With MACE-MPA-0 (machine-learned potential), we obtain for Mg2TlCsSb2 (No. 164) a bulk modulus K of 21 GPa. Calculations on a substitutional vanadium impurity at the In site in InHgAsSe (No. 160) (in the growth regime where the defect forms most readily) with r2SCAN+rVV10 with HSE06 band edges yield a midgap formation energy of 1.42 eV. With r²SCAN, we obtain for ScTiNi4Ga2 (P-6m2) an interband contribution to ε_2 at 0.5 eV of 53, an interband contribution to ε_2 at 0.75 eV of 27, an interband contribution to ε_2 at 1 eV of 25, an interband contribution to ε_2 at 1.25 eV of 22, an interband contribution to ε_2 at 1.5 eV of 22 and an interband contribution to ε_2 at 2 eV of 20. With HSE, we obtain for MgAs2O6 (No. 136) a calculated smallest direct gap of 2.86 eV and a crystal density of 5.36 g/cm3.